Q: What does HSE06 give for Al₂SeS₂ (space group C2/m, no. 12)?
A: The calculated layer band gap is 2.96 eV.